First-principles data

| formula | symmetry | theory | mean electron mass [m_e] |
|---|---|---|---|
| Sr2GaTaO6 | I4/m | DFT (r2SCAN) | 1.57 |
| Zn3STe2 | I-4m2 | DFT (LDA) | 0.09 |